Within DFT (r2SCAN), Au2SiY (Cmcm) is found to have a mean Bader charge on yttrium atoms of 1.81 e, a mean Bader charge on gold atoms of -0.95 e and a mean Bader charge on silicon atoms of 0.08 e.
Within r2SCAN with HSE06 band edges, a Mg-for-Ga substitution (MgGa) in CdCuGaS3 (Cm) (growth conditions most conducive to defect formation) is found to have a ΔH_f (E_F = E_VBM + E_g/2) of 0.14 eV.